First-principles data

When trigonal PtAg4AlO2 (platinum silver aluminum oxide) (space group P-3m1, #164) is calculated with r2SCAN, the conventional cell volume is 110.1 Å³ and the number of atoms in the cell is 8.
When orthorhombic NaTeF5 (sodium pentafluorotellurate(IV)) (space group Pbcm, #57) is calculated with r²SCAN+rVV10, the unit cell volume is 394.8 Å³ and the number of formula units Z is 4.
We ran r2SCAN on HfTi3NbN5 (space group R3m) and found that its unit cell volume (hexagonal axes) is 305.4 Å³ and its number of atoms in the cell is 30.
When Cs2N2F (space group C2/m) is calculated with PET-MAD-S 1.6 (machine-learned potential), the unit cell volume is 256.4 Å³ and the number of atoms in the cell is 10.
When rhombohedral CaNi4O8 (calcium nickel oxide) (space group R-3m, #166) is calculated with r2SCAN, the unit-cell volume (hexagonal axes) is 462.7 Å³ and the number of formula units Z is 3.
When orthorhombic Y2Sc5GaN8 (yttrium scandium gallium nitride) (space group C222, #21) is calculated with PBEsol, the unit-cell volume is 379.0 Å³ and the number of formula units Z is 2.
When AuPb2 (space group P63mc) is calculated with r²SCAN+rVV10, the conventional cell volume is 161.0 Å³ and the number of atoms in the cell is 6.
We ran PET-OMat-S (machine-learned potential) on antiperovskite Sm3InN and found that its cell volume V is 121.7 Å³ and its number of atoms in the cell is 5.
We ran r²SCAN+D4 on monoclinic BiCdO3 (bismuth cadmium oxide) (space group P21/c, #14) and found that its conventional cell volume is 278.4 Å³ and its number of atoms in the cell is 20.
We ran AM05 on tetragonal Pb2NbTiO6 (lead niobium titanium oxide) (space group P4/mmm, #123) and found that its conventional cell volume (Z = 1) is 127.5 Å³.
We ran HSE06 on tetragonal IrTaO4 (iridium tantalum oxide) (space group I41md, #109) and found that its unit-cell volume (24 atoms) is 270.7 Å³.
We ran PET-OMAD-S+D3(BJ) (machine-learned potential) on In2Ga2STe3 (space group P3m1) and found that its unit cell volume is 226.1 Å³, its number of formula units Z is 1 and its volume per atom is 28.26 Å³.
When orthorhombic Hf2Zr3Si2N3 (space group Immm, #71) is calculated with PBEsol, the unit cell volume (20 atoms) is 291.2 Å³ and the volume per atom is 14.56 Å³.
When tetragonal Ti2Si (titanium silicide) (space group I4/mcm, #140) is calculated with LDA, the unit cell volume (12 atoms) is 176.5 Å³ and the volume per atom is 14.71 Å³.
When Ge3Te4 (space group R-3m) is calculated with rev-vdW-DF2, the cell volume (hexagonal axes, Z = 3) is 578.8 Å³ and the volume per atom is 27.56 Å³.
We ran PET-MAD-S 1.6 (machine-learned potential) on tetragonal Au3InSb2 (gold indium antimonide) (space group I4/mmm, #139) and found that its volume of the conventional unit cell is 279.9 Å³, its number of atoms in the cell is 12 and its volume per atom is 23.33 Å³.
When CsCo2AsBr8 (space group R-3) is calculated with r²SCAN+U+rVV10, the unit cell volume (hexagonal axes) is 1093 Å³ and the number of formula units Z is 3.
We ran r²SCAN+rVV10 on trigonal Sr(BF4)2 (strontium tetrafluoroborate) (space group P-3m1, #164) and found that its volume of the conventional unit cell (11 atoms) is 137.1 Å³ and its volume per atom is 12.46 Å³.
We ran PBE on tetragonal Cu-Ni compound Cu3Ni5 (space group I4/mmm, #139) and found that its cell volume V (16 atoms) is 179.8 Å³.
When Hg2SnGeP4 (space group I-4) is calculated with r²SCAN+SOC, the unit cell volume (16 atoms) is 379.4 Å³ and the volume per atom is 23.72 Å³.
We ran HSE06 on monoclinic In2SnGeO7 (space group Cm, #8) and found that its volume of the unit cell (22 atoms) is 304.7 Å³ and its volume per atom is 13.85 Å³.
We ran PBEsol on monoclinic InAl4As3Sb2 (space group Cm, #8) and found that its unit cell volume is 523.0 Å³, its number of atoms in the cell is 20 and its volume per atom is 26.15 Å³.
We ran r2SCAN on Ta4Cr2C3P3 (space group C2/c) and found that its cell volume (Z = 4) is 614.9 Å³.
When tetragonal TiMoN (titanium molybdenum nitride) (space group I-4m2, #119) is calculated with PBEsol, the unit cell volume is 140.4 Å³ and the number of formula units Z is 4.
When CuPt-ordered In2AsSb (space group R3m) is calculated with PET-MAD-S 1.6 (machine-learned potential), the conventional cell volume (hexagonal axes) is 379.1 Å³, the number of formula units Z is 3 and the volume per atom is 31.59 Å³.
We ran LDA on tetragonal CdZn4Se5 (cadmium zinc selenide) (space group I-4m2, #119) and found that its volume of the conventional unit cell (20 atoms) is 454.9 Å³.
We ran GAM on Li2HAsS4 (space group P1) and found that its cell volume V (Z = 1) is 167.1 Å³.
We ran SCAN on tetragonal SnPbGe2 (tin lead germanide) (space group P-4m2, #115) and found that its unit cell volume is 119.0 Å³ and its number of atoms in the cell is 4.
We ran r2SCAN on BaTiS3 (space group Cc) and found that its unit-cell volume is 474.2 Å³ and its number of formula units Z is 4.
When monoclinic Ac2Lu2Te5S (space group Cm, #8) is calculated with r2SCAN, the unit-cell volume (20 atoms) is 659.9 Å³.
We ran HSE06 on rhombohedral BaPtF6 (barium hexafluoroplatinate) (space group R-3m, #166) and found that its volume of the conventional unit cell (hexagonal axes) is 360.2 Å³ and its number of formula units Z is 3.
When hexagonal GeS2 (germanium disulfide) (space group P6222, #180) is calculated with r2SCAN, the unit cell volume (9 atoms) is 262.6 Å³.